* Ni3AuSn2 in P6/mmm: r²SCAN formation energy -0.1 eV/atom
* Cu2HgSiTe2Se2 in C2, interstitial H: r2SCAN+rVV10 with HSE06 band edges (+1/-1) thermodynamic transition level above the valence band edge 0.40 eV, (+1/-1) thermodynamic transition level below the conduction band edge 0.43 eV
* RuI2Br in Amm2: r2SCAN+rVV10 dip position in the reflection spectrum 640 nm, reflectivity at the dip 29 %
* V3Se2 in I4/mmm: r2SCAN+D3(BJ) formation energy -0.6 eV/atom
* Bi4Se3S3 in Pmc2_1, S self-interstitial (S(i)): r2SCAN+rVV10 with HSE06 band edges (remark: further charges may be stable) (0/-2) thermodynamic transition level above the valence band edge 1.35 eV, (0/-2) thermodynamic transition level below the conduction band edge 0.33 eV
* (10-12)-oriented CsXe34I surface in P-6m2: r2SCAN+rVV10 γ_surf 0.1 J m-2
* Sr2Pd6GeBi in C2/m: r²SCAN EFG Vzz (Sr) 1.15 ×10²¹ V/m², ηQ(Sr) 0.05, absolute value of eQV_zz/h at the strontium nucleus 8.47 MHz, highest ν_NQR(Sr) 1.41 MHz, EFG Vzz (Ge) -12.3 ×10²¹ V/m², ηQ(Ge) 0.44
* BiSb3SeTe5 in Pm, at the lattice parameters of InSb3SeTe5: r2SCAN+D3(BJ) lowest optical-branch frequency at the BZ center (negative for an imaginary mode) 38.20 cm-1
* Cu4ZrTe4 in I-42m: r2SCAN+rVV10 root mean square atomic displacement (Cu, ∥ c, 298 K) 0.113 angstrom, 298 K rms displacement ⟨u_⊥c²⟩^(1/2) of copper atoms 0.119 angstrom, root mean square atomic displacement (Zr, ∥ c, 298 K) 0.077 angstrom, 298 K rms displacement ⟨u_⊥c²⟩^(1/2) of zirconium atoms 0.081 angstrom, root mean square atomic displacement (Te, ∥ c, 298 K) 0.098 angstrom, 298 K rms displacement ⟨u_⊥c²⟩^(1/2) of tellurium atoms 0.099 angstrom
* MgNiCo3O8 in R-3m: r2SCAN+U specific heat at constant volume at 298 K 0.595 J g⁻¹ K⁻¹
* CaCrMoO4 in Pmmn: r2SCAN+U bulk elastic modulus 125 GPa
* Ta4W in I4/m: LDA DOS near EF (about ±0.2 eV) 1.084 states/eV per atom